First-principles data

Y4RuAg3 in P4/mmm by DFT (LDA) → unit-cell volume (8 atoms) 168.6 Å³, volume per atom 21.07 Å³
TlInH2S2 in P-1 by rVV10 → unit-cell volume 282.5 Å³, number of formula units Z 2, volume per atom 23.55 Å³
SrPdCuSb2 in P4/nmm by DFT-r2SCAN → unit-cell volume 229.3 Å³, number of formula units Z 2
Ti2InC in P63/mmc by DFT-r2SCAN → unit-cell volume (Z = 2) 120.1 Å³, volume per atom 15.01 Å³
Ba3SrTaNbO9 in P3m1 by DFT-PBEsol → unit-cell volume (15 atoms) 231.9 Å³, volume per atom 15.46 Å³
Ca(VO)2(PO4)2 in Fdd2 by r²SCAN+U → unit-cell volume (120 atoms) 1331 Å³
Nb5Se4 in I4/m by r²SCAN+rVV10 → unit-cell volume 337.1 Å³, number of atoms in the cell 18, volume per atom 18.73 Å³
In2AlGaTeSe3 in Cm by DFT-PBEsol → unit-cell volume 426.7 Å³, number of formula units Z 2
Ta2Ga3Ag3 in P-4m2 by MACE-MPA-0 (machine-learned potential) → unit-cell volume 135.2 Å³, number of atoms in the cell 8
half-Heusler ZrPdSn by DFT-PBEsol → unit-cell volume (Z = 4) 250.9 Å³
Pb2HfZrO6 in P4/mmm by DFT-PBE → unit-cell volume 144.0 Å³, number of atoms in the cell 10
Pt2InSe3 in R-3m by DFT-r2SCAN → unit-cell volume (hexagonal axes, Z = 6) 862.2 Å³, volume per atom 23.95 Å³